Simulation summary

Calculations on Al2InGaO6 in P-3m1 with MACE-MPA-0+D3(BJ) (machine-learned potential) yield a unit cell volume of 103.5 Å³ and a number of formula units Z of 1. With GGA-PBEsol, we obtain for β-divanadium nitride in P-31m a unit cell volume (9 atoms) of 91.70 Å³. Calculations on LaVAs2Cl2 in Pm with PBE+D3(BJ) yield a unit cell volume of 145.3 Å³, a number of formula units Z of 1 and a volume per atom of 24.22 Å³. Calculations on Fr2RbK3H6 in Cm with PET-MAD-S 1.6 (machine-learned potential) yield a unit-cell volume of 658.0 Å³ and a number of formula units Z of 2. With AM05, we obtain for SrCuSeF in P4/nmm a unit cell volume of 143.7 Å³ and a number of formula units Z of 2. Calculations on ZrCo3B in Pm-3m with GGA-PBEsol yield a volume of the conventional unit cell of 55.95 Å³ and a number of formula units Z of 1. With DFT-LDA, we obtain for A15 Mo3Ge a conventional cell volume (8 atoms) of 116.2 Å³. Calculations on YSc2In2N5 in R3m with PET-OMAD-S (machine-learned potential) yield a unit cell volume (hexagonal axes, Z = 3) of 369.6 Å³. With r2SCAN meta-GGA, we obtain for MnCrP2 in P63/mmc (remark: doubtful) a volume of the unit cell (8 atoms) of 101.0 Å³ and a volume per atom of 12.63 Å³. With HSE12, we obtain for Pt2CoAl in P4/mmm a volume of the conventional unit cell of 55.93 Å³ and a number of atoms in the cell of 4. With r2SCAN meta-GGA, we obtain for tantalum phosphide in P63mc a conventional cell volume of 78.22 Å³, a number of atoms in the cell of 4 and a volume per atom of 19.56 Å³. With r2SCAN meta-GGA, we obtain for zinc-blende cadmium sulphide a volume of the conventional unit cell of 203.1 Å³, a number of atoms in the cell of 8 and a volume per atom of 25.38 Å³.